Computed values

Crystal, Symmetry, Functional, Result
Be2ZnHg5S8, "C2, monoclinic", HSE06, unit cell volume 692.4 Å³; number of formula units Z 2; volume per atom 21.64 Å³
HfZrBiSb, "P-6m2, hexagonal", r²SCAN+rVV10, unit cell volume 201.0 Å³; number of atoms in the cell 8
Ru2Co3Si10, "R-3m, rhombohedral", r²SCAN, unit cell volume (hexagonal axes) 604.1 Å³; number of atoms in the cell 45
layered lithium nickel oxide, "R-3m, rhombohedral", MACE-MPA-0 (machine-learned potential), "unit cell volume (hexagonal axes, 12 atoms) 104.5 Å³"
Mg6S2Te3Se, "Cm, monoclinic", r²SCAN, unit cell volume 684.9 Å³; number of formula units Z 2; volume per atom 28.54 Å³
BaGdPd2P2, "P6_3/mmc, hexagonal", r²SCAN, unit cell volume 261.6 Å³; number of atoms in the cell 12; volume per atom 21.80 Å³
beryllium peroxide, "Pa-3, cubic", PBEsol, unit cell volume (Z = 4) 78.00 Å³
TaMo4, Fmmm, PET-MAD-S 1.6 (machine-learned potential), unit cell volume 323.4 Å³; number of formula units Z 4
LaCu3P2, "P-3m1, trigonal", r²SCAN, unit cell volume (Z = 1) 96.14 Å³
rock-salt ScS, Fm-3m, PBEsol, unit cell volume (Z = 4) 136.8 Å³; volume per atom 17.10 Å³
In6Se7, "P2_1/m, monoclinic", PBEsol, unit cell volume 657.0 Å³; number of formula units Z 2
C15 HfZn2, -, PBEsol, unit cell volume (24 atoms) 378.1 Å³; volume per atom 15.75 Å³
TiNbSb, "I4mm, tetragonal", PET-OMat-S (machine-learned potential), unit cell volume 112.7 Å³; number of atoms in the cell 6
In3P2Sb, "Imm2, orthorhombic", BLYP, unit cell volume 379.7 Å³; number of atoms in the cell 12; volume per atom 31.64 Å³
Na2CdSnS4, C2, HSE06+D3, unit cell volume (Z = 2) 401.8 Å³
simple cubic bismuth, "Pm-3m, cubic", PW91, unit cell volume 35.50 Å³; number of atoms in the cell 1; volume per atom 35.50 Å³